silver scandium fluoride AgScF₅ (Immm, orthorhombic) | HSE06 hybrid DFT | sizes of the largest moments within atomic spheres (Ag): 0.64 μB
NaMgS₂O₈ (P3̄m1, trigonal) | HSE06 hybrid DFT | sizes of the largest moments within atomic spheres (O): 0.19 μB
barium lanthanum iron oxide BaLaFeO₄ (I4mm, tetragonal) | HSE06 hybrid DFT | sizes of the largest moments within atomic spheres (Fe): 3.94 μB | sizes of the largest moments within atomic spheres (O): 0.12 μB
strontium molybdate(IV) (SrMoO₃) (Ibam, orthorhombic) | HSE06 hybrid DFT | sizes of the largest moments within atomic spheres (Mo): 0.96 μB
CuMg2WO6 (P1) | HSE06 hybrid DFT | sizes of the largest moments within atomic spheres (Cu): 0.73 μB
YMnPaO6 (P312) | HSE06 hybrid DFT | sizes of the largest moments within atomic spheres (Mn): 2.67 μB
cesium thallium manganese chloride Cs₂Tl₂MnCl₆ (C2/m, monoclinic) | HSE06 hybrid DFT | sizes of the largest moments within atomic spheres (Mn): 4.53 μB
Cs2RbP2 (C2/c) | HSE06 hybrid DFT | sizes of the largest moments within atomic spheres (P): 0.14 μB
MnCr2O8 (P-3) | HSE06 hybrid DFT | sizes of the largest moments within atomic spheres (Mn): 2.55 μB
Mg30MnFeO32 (Pmmm) | HSE06 hybrid DFT | sizes of the largest moments within atomic spheres (Mn): 4.20 μB | sizes of the largest moments within atomic spheres (Fe): 3.45 μB
potassium nickel palladium fluoride K₂NiPd₃F₁₂ (P1, triclinic) | HSE06 hybrid DFT | sizes of the largest moments within atomic spheres (Ni): 1.74 μB | sizes of the largest moments within atomic spheres (Pd): 1.44 μB
TiH2Cl3 (P63/mmc) | HSE06 hybrid DFT | sizes of the largest moments within atomic spheres (Ti): 0.72 μB
lanthanum tin oxide La₃SnO₃ (C2/m, monoclinic) | HSE06 hybrid DFT | sizes of the largest moments within atomic spheres (Sn): 0.12 μB
RbNbF5 (C2/c) | HSE06 hybrid DFT | sizes of the largest moments within atomic spheres (Nb): 0.48 μB
TiNi₄GeO₈ (F4̄3m, cubic) | HSE06 hybrid DFT | sizes of the largest moments within atomic spheres (Ni): 1.71 μB
CrMgSi₂O₆ (C2/c, monoclinic) | HSE06 hybrid DFT | sizes of the largest moments within atomic spheres (Cr): 3.14 μB
manganese chromium oxide Mn₅Cr₃O₁₆ (Cm, monoclinic) | HSE06 hybrid DFT | sizes of the largest moments within atomic spheres (Mn): 2.73 μB | sizes of the largest moments within atomic spheres (Cr): 1.74 μB | sizes of the largest moments within atomic spheres (O): 0.12 μB
francium titanium chloride FrTiCl₃ (C2/m, monoclinic) | HSE06 hybrid DFT | sizes of the largest moments within atomic spheres (Ti): 1.60 μB
La3Al2TiO9 (C2/m) | HSE06 hybrid DFT | sizes of the largest moments within atomic spheres (Ti): 0.64 μB
SrCo₂As₂O₈ (P1̄, triclinic) | HSE06 hybrid DFT | sizes of the largest moments within atomic spheres (Co): 2.60 μB
calcium iridate (CaIrO₃) (Cmcm, orthorhombic) | HSE06 hybrid DFT | sizes of the largest moments within atomic spheres (Ir): 0.49 μB | sizes of the largest moments within atomic spheres (O): 0.14 μB
cesium molybdenum fluoride CsMoF₆ (Immm, orthorhombic) | HSE06 hybrid DFT | sizes of the largest moments within atomic spheres (Mo): 0.53 μB
cesium sodium chromium bromide Cs₄NaCr₃Br₁₂ (Im3̄m, cubic) | HSE06 hybrid DFT | sizes of the largest moments within atomic spheres (Cr): 3.39 μB
silver manganese oxide Ag₃MnO₄ (C2/c, monoclinic) | HSE06 hybrid DFT | sizes of the largest moments within atomic spheres (Mn): 1.65 μB